Q: What does r2SCAN meta-GGA give for Y5NS5 (C2/m)?
A: The width of hyperbolic range is 0.00 eV and the mean interband ε2 from 800 to 2500 nm is 3.5.

Q: What does r²SCAN+rVV10 give for RuOCl2 in bilayer form?
A: The work of separation is 0.27 J/m², the shear stiffness is 32.9 GPa/nm and the gap between the layers' outermost nuclei is 2.432 Å.

Task: estimate the r²SCAN with HSE06 band edges result for calcium-site promethium (PmCa) in monoclinic Sr2CaWO6 (remark: further charges may be stable).
Answer: unpaired electrons outside 4f shells (charge +1) 0.00 and unpaired electrons outside 4f shells (charge 0) 1

Q: What does PET-OMat-S (machine-learned potential) give for CaLaPd2As2 (P-3m1) (+3.6% [11-20] uniaxial strain)?
A: The lowest optical phonon at the zone centre (negative if imaginary) is 60.12 cm⁻¹.

Q: What does r²SCAN + SOC give for electrons in Zn2OS (I-42d)?
A: The Seebeck coefficient at 900 K (doping 1e+18 per cm³) is -427 μV/K, the Seebeck coefficient at 900 K (doping 1e+19 per cm³) is -235 μV/K and the Seebeck coefficient at 900 K (doping 1e+20 per cm³) is -86 μV/K.

Task: estimate the r²SCAN+U result for MgMn2Sb4O12 (P1).
Answer: elastic constant (C44) 47.3 GPa, elastic constant (C55) 63.6 GPa, elastic constant (C66) 45.1 GPa, elastic constant (C14) -8.1 GPa, elastic constant (C15) -13.5 GPa and elastic constant (C16) 25.3 GPa

Q: What does HSE06 hybrid DFT give for Mn3Fe2Ti(PO4)6 (P1)?
A: The calculated least direct gap is 2.24 eV.

Task: estimate the r2SCAN meta-GGA result for Li2PbThS4 (P2/m).
Answer: volume 22.8 Å³ per atom